- As3Ga7N3Sb (space group Imm2, no. 44): PBEsol cell volume V 499.8 Å³, number of formula units Z 2, volume per atom 17.85 Å³
- FFeO2Sr (space group Ima2, no. 46): r2SCAN volume of the conventional unit cell (Z = 4) 248.4 Å³, volume per atom 12.42 Å³
- Cd2Ir (space group Fm-3m, no. 225): PBEsol (remark: doubtful: two programs disagree under PBEsol) cell volume (12 atoms) 247.3 Å³
- SnTi2 (space group P63/mmc, no. 194): LDA unit-cell volume 103.0 Å³, number of atoms in the cell 6
- CrGe24Pt11 (space group P2/m, no. 10): r2SCAN conventional cell volume 634.7 Å³, number of formula units Z 1
- IrLa (space group Cmcm, no. 63): r2SCAN unit cell volume (8 atoms) 191.9 Å³
- Mg2Pt3Zr (space group P4/mmm, no. 123): r2SCAN+SOC cell volume 98.13 Å³, number of atoms in the cell 6
- GeMo (space group P213, no. 198): r2SCAN cell volume V (8 atoms) 122.8 Å³
- rock-salt aluminium arsenide (space group Fm-3m, no. 225): PBE+D3(BJ) conventional cell volume (8 atoms) 143.9 Å³
- CoFeNiTi (space group Pmm2, no. 25): MACE-MPA-0 (machine-learned potential) conventional cell volume (4 atoms) 49.37 Å³, volume per atom 12.34 Å³
- NiPt2Ru5 (space group I4/mmm, no. 139): PET-OMat-S (machine-learned potential) volume of the unit cell (16 atoms) 222.4 Å³
- Ni4SbSn3 (space group Cm, no. 8): r2SCAN volume of the conventional unit cell (16 atoms) 271.9 Å³
- Ga2SiO4F2 (space group Pnma): HSE06 cell volume V 373.7 Å³, number of atoms in the cell 36, volume per atom 10.38 Å³
- Cs2TeO3 (caesium tellurite) (space group P-3, no. 147): r2SCAN volume of the conventional unit cell 319.6 Å³, number of atoms in the cell 12
- Pb2ZrTiO6 (lead zirconate titanate 50/50) (space group P4mm, no. 99): vdW-DF-cx unit-cell volume (10 atoms) 135.7 Å³
- IrPrSb (space group Pnma, no. 62): r2SCAN unit cell volume 274.1 Å³, number of formula units Z 4, volume per atom 22.84 Å³
- scheelite-type calcium wolframate: PBE cell volume V (Z = 4) 324.2 Å³
- Pb3Mo2O7 (space group I4/mmm): PBE conventional cell volume (Z = 2) 341.8 Å³
- Mn2MoO6 (space group P-31m, no. 162): PBEsol (remark: doubtful) cell volume V (9 atoms) 85.00 Å³, volume per atom 9.444 Å³
- CSi6Sn (space group P-42m, no. 111): HSE06 volume of the conventional unit cell (8 atoms) 148.3 Å³, volume per atom 18.53 Å³
- BaMn2As2 (barium manganese arsenide) (space group I4/mmm, no. 139): r2SCAN+rVV10 unit cell volume (10 atoms) 229.2 Å³
- AgLi2Sb (space group Cmcm, no. 63): MACE-MPA-0 (machine-learned potential) unit cell volume (16 atoms) 329.9 Å³
- MnAu3In (space group P21/m): SevenNet-0 (machine-learned potential) cell volume V 183.3 Å³, number of atoms in the cell 10
- O6Sc2Zn3 (space group R3m, no. 160): r2SCAN unit cell volume (hexagonal axes, Z = 3) 400.7 Å³, volume per atom 12.14 Å³